Simulation summary

Sc₃InO (space group #221) by DFT (r2SCAN) → superconducting energy gap 0.020 meV, λ_L 67 nm, superconducting coherence length 2600 nm, electronic specific heat coefficient γ including electron-phonon enhancement 10 mJ/(K² mol of formula units), spin-summed Fermi-level DOS 0.66 per eV per atom, plasma frequency 3.4 eV